We ran r2SCAN on cubic magnesium hexafluorozirconate and found that its ⟨q_Bader⟩(Mg) is 1.81 e, its ⟨q_Bader⟩(Zr) is 2.92 e and its ⟨q_Bader⟩(F) is -0.79 e. We ran r2SCAN+rVV10 and r2SCAN on CdZn2Se3 (space group Cc) and found that its average longitudinal optical (LO) phonon energy is 29 meV. When Mg₈In₂Sb (space group C2/m) is calculated with r2SCAN (remark: metallic, and in good metals electrons carry most of the heat), the bulk/shear modulus ratio is 2.33, the P-wave velocity V_P is 4.39 km s⁻¹, the transverse acoustic velocity is 2.29 km s⁻¹, the Debye-averaged speed of sound is 2.57 km s⁻¹, the Debye temperature is 270 K and the minimum phonon thermal conductivity is 0.62 W/mK. We ran r2SCAN on PNSe (space group P3₂) and found that its lowest ω_opt(Γ) (< 0 if imaginary) is 61.95 cm⁻¹, its average electronic part of the relative permittivity is 6.499, its direction-averaged n(0) is 2.549 and its n_e − n_o is -0.018. We ran r2SCAN on scandium(III) sulfide (space group P1̄) and found that its ⟨V_Bader⟩(Sc) is 10.1 Å^3 and its ⟨V_Bader⟩(S) is 29.1 Å^3. We ran r2SCAN+rVV10 on the (111) surface of TlBi2Te (space group P4/mmm) and found that its workfunction is 4.39 eV. When Sc6CuAs2 (space group P-62m) is calculated with r2SCAN, the 400–700 nm absorption cross section per volume of a sphere in water in the small-particle limit is 19 μm²/μm³ and the 700–1350 nm absorption cross section per volume of a sphere in water in the small-particle limit is 5.9 μm²/μm³. We ran HSE06 on K₃ClBr₂ (space group P3̄m1) (external pressure of 0.5 GPa) and found that its computed smallest direct gap is 5.801 eV. When Pt₉Ga₃B₄ (space group P6̄2c) is calculated with r2SCAN, the position of the reflectivity dip is 670 nm and the reflectivity at the bottom of the spectral dip is 46 %. When Ca₂Ag₃RuO₆ (space group C2/m) is calculated with r2SCAN and HSE06, the ion-clamped dielectric constant is 5.41, the ε_ionic is 4.69, the refraction index is 2.33, the n_max − n_min is 0.174, the sub-bandgap reflectance is 0.159 and the α_el is 25.4 Å³ per formula unit. We ran HSE06 on Sb migration by the interstitial mechanism in WSe2 (space group P63/mmc) (bulk 2H, charge 0, unpaired electrons: 1) (remark: r2SCAN's barrier changed by -0.13 eV from the smaller supercell to the larger, so it may not be converged in the cell's size) and found that its migration barrier within the (0 0 1) plane is 0.50 eV. When GaBP2 (space group R3m) is calculated with LDA (VWN), the computed smallest direct gap is 1.238 eV. When Li2ScPaS4 (space group P2/m) is calculated with r2SCAN, the DOS at E_F with SOC is 0.40 per eV per atom. When Cs₂RbV₃F₁₂ (space group P1̄) is calculated with r2SCAN+U, the frequency of the highest phonon mode is 666 cm⁻¹, the highest zone-centre LO frequency is 666 cm⁻¹, the mean phonon frequency is 254 cm⁻¹, the first-moment Debye temperature is 487 K, the maximum phonon gap is 23 cm⁻¹ and the E_ZPE is 47.2 meV/atom. When TiWCr2 (space group Fm-3m) is calculated with r2SCAN, the Ti 3d contribution to N(E_F) in states per eV per Ti atom is 0.90, the W 5d contribution to N(E_F) in states per eV per W atom is 0.31 and the Cr 3d contribution to N(E_F) in states per eV per Cr atom is 0.88. We ran r2SCAN on tritin tetroxide (space group Pbam) (temp. 300 K) and found that its κ_lat (a axis) is 2.5 W/mK, its lattice thermal conductivity κ_l in the b direction is 4.2 W/mK and its c-axis lattice thermal conductivity is 12 W/mK. We ran r2SCAN on SrFe₂S₃ (space group Pmc2₁) and found that its magnetic moment is 0.00 μ_B/atom. When Ti₃NbIn₂ (space group Cmmm) is calculated with r2SCAN, the magnetic moment is 0.00 μ_B/atom. We ran r2SCAN on a learned potential's paths on La diffusion via vacancies in La₃RhPd₂Sn₃ (space group P6̄2m) (path: the easiest that leads in all three directions) and found that its activation energy for migration in all three dimensions is 2.92 eV. We ran PBEsol on BaPtAl2 (space group R-3m) and found that its lowest ω_opt(Γ) (< 0 if imaginary) is 66.01 cm⁻¹, its phonon-limited basal-plane resistivity at 300 K is 29.50 μΩ·cm, its phonon-limited resistivity along the c axis at 300 K is 147.6 μΩ·cm, its EPC constant λ is 0.842 and its 300 K electron mean free path is 3.545 nm. When CaCoS₂O₈ (space group C2/m) is calculated with HSE06, the lowest ω_opt(Γ) (< 0 if imaginary) is 37.67 cm⁻¹. When the Ba₂MnO₄ (101) surface (space group Pnma) is calculated with r2SCAN, the γ_surf is 0.67 J/m2. We ran LDA on magnesium cyanamide (space group I4̄m2) (remark: without LO-TO splitting) and found that its highest-frequency Γ mode without LO–TO splitting is 2147 cm⁻¹. When In2AlAs3 (space group I-4m2) is calculated with r2SCAN, the r2SCAN E_g w/o SOC is 0.85 eV.